Calculated properties

KNa2CrO4 (space group I222) was studied in r2SCAN+U, where its unsigned quadrupole coupling constant (QCC) of Na equals 5.01 MHz, its position of the highest-frequency peak in the sodium NQR spectrum equals 2.51 MHz, its Vzz(Cr) equals 9.94 ×10²¹ V/m², its asymmetry parameter η of the Cr EFG tensor equals 0.17, its unsigned quadrupole coupling constant (QCC) of Cr equals 36.0 MHz and its position of the highest-frequency peak in the chromium NQR spectrum equals 18.1 MHz.

Within r²SCAN, TiCr2B2 (space group I4/mmm) is found to have an unsigned quadrupole coupling constant (QCC) of Cr of 4.16 MHz, a position of the highest-frequency peak in the chromium NQR spectrum of 2.08 MHz, a Vzz(B) of -0.54 ×10²¹ V/m², an asymmetry parameter η of the B EFG tensor of 0.00, an unsigned quadrupole coupling constant (QCC) of B of 0.527 MHz and a position of the highest-frequency peak in the boron NQR spectrum of 0.263 MHz.

Within r²SCAN, Ra2InRuO6 (space group Fm-3m) is found to have an unsigned quadrupole coupling constant (QCC) of O of 6.52 MHz and a position of the highest-frequency peak in the oxygen NQR spectrum of 1.96 MHz.

Within r²SCAN, Sc2RuAu (space group P4/mmm) is found to have an unsigned quadrupole coupling constant (QCC) of Ru of 84.0 MHz and a position of the highest-frequency peak in the ruthenium NQR spectrum of 25.2 MHz.

Within r²SCAN, Zr3Ni2In3 (space group P-62m) is found to have an unsigned quadrupole coupling constant (QCC) of Ni of 5.57 MHz, a position of the highest-frequency peak in the nickel NQR spectrum of 2.78 MHz, a Vzz(In) of -8.66 ×10²¹ V/m², an asymmetry parameter η of the In EFG tensor of 0.46, an unsigned quadrupole coupling constant (QCC) of In of 162 MHz and a position of the highest-frequency peak in the indium NQR spectrum of 26.5 MHz.

Within r²SCAN, HfNbIr2 (space group P4/mmm) is found to have an unsigned quadrupole coupling constant (QCC) of Nb of 5.24 MHz and a position of the highest-frequency peak in the niobium NQR spectrum of 0.873 MHz.

CsCmMo2O8 (space group Pccm) was studied in r²SCAN, where its unsigned quadrupole coupling constant (QCC) of Mo equals 3.97 MHz and its position of the highest-frequency peak in the molybdenum NQR spectrum equals 1.17 MHz.

Within r²SCAN, LaPdSn3 (space group Cmmm) is found to have an unsigned quadrupole coupling constant (QCC) of Pd of 54.8 MHz and a position of the highest-frequency peak in the palladium NQR spectrum of 16.3 MHz.

Within r²SCAN, Ti2TaAl (space group Cmcm) is found to have an unsigned quadrupole coupling constant (QCC) of Ta of 369 MHz, a position of the highest-frequency peak in the tantalum NQR spectrum of 71.0 MHz, a Vzz(Al) of -0.20 ×10²¹ V/m², an asymmetry parameter η of the Al EFG tensor of 0.91, an unsigned quadrupole coupling constant (QCC) of Al of 0.724 MHz and a position of the highest-frequency peak in the aluminum NQR spectrum of 0.194 MHz.

Within r²SCAN, Mg2ZnAsN (space group P4/mmm) is found to have an unsigned quadrupole coupling constant (QCC) of Zn of 36.5 MHz, a position of the highest-frequency peak in the zinc NQR spectrum of 10.9 MHz, a Vzz(As) of -6.02 ×10²¹ V/m², an asymmetry parameter η of the As EFG tensor of 0.00, an unsigned quadrupole coupling constant (QCC) of As of 45.3 MHz and a position of the highest-frequency peak in the arsenic NQR spectrum of 22.7 MHz.

MgGeS3 (space group P21/c) was studied in r2SCAN+rVV10, where its unsigned quadrupole coupling constant (QCC) of Ge equals 15.5 MHz and its position of the highest-frequency peak in the germanium NQR spectrum equals 2.42 MHz.

Ba4BiOTe (space group Cmcm) was studied in r2SCAN+rVV10, where its unsigned quadrupole coupling constant (QCC) of O equals 1.64 MHz, its position of the highest-frequency peak in the oxygen NQR spectrum equals 0.492 MHz, its Vzz(Te) equals -4.18 ×10²¹ V/m² and its asymmetry parameter η of the Te EFG tensor equals 0.72.

BaCuScTeS2 (space group Cmcm) was studied in r2SCAN+rVV10, where its unsigned quadrupole coupling constant (QCC) of Cu equals 12.7 MHz, its position of the highest-frequency peak in the copper NQR spectrum equals 6.67 MHz, its Vzz(Sc) equals 1.21 ×10²¹ V/m², its asymmetry parameter η of the Sc EFG tensor equals 0.89, its unsigned quadrupole coupling constant (QCC) of Sc equals 6.41 MHz and its position of the highest-frequency peak in the scandium NQR spectrum equals 1.26 MHz.

SrLaNi2Ge4 (space group Amm2) was studied in r²SCAN, where its unsigned quadrupole coupling constant (QCC) of La equals 19.9 MHz and its position of the highest-frequency peak in the lanthanum NQR spectrum equals 3.94 MHz.

Within r²SCAN, Ba2ScOsO6 (space group Fm-3m) is found to have an unsigned quadrupole coupling constant (QCC) of Sc of 1.09 MHz, a position of the highest-frequency peak in the scandium NQR spectrum of 0.233 MHz, a Vzz(O) of 6.22 ×10²¹ V/m², an asymmetry parameter η of the O EFG tensor of 0.05, an unsigned quadrupole coupling constant (QCC) of O of 3.85 MHz and a position of the highest-frequency peak in the oxygen NQR spectrum of 1.15 MHz.

Ca2HfWO6 (space group P21/c) was studied in r2SCAN+U, where its unsigned quadrupole coupling constant (QCC) of Hf equals 1061 MHz, its position of the highest-frequency peak in the hafnium NQR spectrum equals 220 MHz, its Vzz(W) equals -23.3 ×10²¹ V/m² and its asymmetry parameter η of the W EFG tensor equals 0.21.